DFT results

WC run on chalcopyrite ZnSiAs2 finished: cell volume (Z = 4) = 345.4 Å³, volume per atom = 21.59 Å³
HSE run on Tl2HfS3 (P21/m) finished: unit cell volume (Z = 2) = 321.4 Å³
PET-OMat-S+D3(BJ) (machine-learned potential) run on Zr4N4BrClI2 (Aem2) finished: cell volume (48 atoms) = 1088 Å³
r²SCAN run on cubic In7Te (Fm-3m) finished: unit-cell volume (Z = 4) = 895.7 Å³
r2SCAN+rVV10 run on rhombohedral SbP2N4 (R3m) finished: cell volume V (hexagonal axes, Z = 18) = 1751 Å³, volume per atom = 13.90 Å³
r²SCAN run on tetragonal Pt4CuAl5 (P4/mmm) finished: cell volume V = 141.5 Å³, number of atoms in the cell = 10
r²SCAN run on monoclinic AlSi2ON3 (P21/m) finished: unit-cell volume = 150.8 Å³, number of atoms in the cell = 14
r²SCAN run on avicennite (Tl2O3) finished: unit-cell volume = 1192 Å³, number of atoms in the cell = 80, volume per atom = 14.90 Å³
HSE run on orthorhombic Ag2ZnIn (Cmmm) finished: unit cell volume = 147.0 Å³, number of atoms in the cell = 8, volume per atom = 18.38 Å³
r²SCAN run on Hf3NbPd2 (P4/mmm) finished: volume of the unit cell = 112.0 Å³, number of atoms in the cell = 6
optB88-vdW run on AgInTe2 (I-42d) finished: cell volume = 555.4 Å³, number of formula units Z = 4
GGA-PBEsol run on rhombohedral HgMg4Te5 (R3m) finished: unit cell volume (hexagonal axes) = 1009 Å³, number of formula units Z = 3
HSE run on tetragonal MnAg2AuS4 (I-42m) finished: volume of the unit cell = 355.6 Å³, number of atoms in the cell = 16, volume per atom = 22.23 Å³
GGA-PBEsol run on trigonal NiRhAl4 (P3m1) finished: unit-cell volume = 84.63 Å³, number of formula units Z = 1
PBEsol+D3(BJ) run on rhombohedral YOCl finished: volume of the conventional unit cell (hexagonal axes, 18 atoms) = 328.6 Å³
r²SCAN run on orthorhombic ordered In2S2Te0.5Se0.5 (Imm2) finished: unit cell volume (20 atoms) = 635.1 Å³